Calculated properties

formula  space group  theory  remark  total magnetic moment [μB/formula unit]
FeCuN  P4/nmm  LDA  another spin order may be lower  2.53